Calculated properties

compound; space group; case; functional; remark; net spin moment of the cell [μB]; largest spin moment on one atom [μB]
LiH3NI; #4; Vac_H⁰ defect (site 2 of 3), supercell size: 48 atoms; r²SCAN+rVV10; -; 1; 0.312
plutonium trichloride; #176; He_i⁰ defect, supercell size: 24 atoms; HSE06; -; 30; 4.976
ZrPbK2Se4; #10; Cl_Se defect (6-fold site), 1-in-16 replacement; r2SCAN; -; 1; 0.275
Cd5OS4; #119; P_S defect (site 2 of 2), 1-in-12 replacement; PBEsol; doubtful: it relaxed to a cell whose proportions differ from the given one's by over 8%; 0.966; 0.288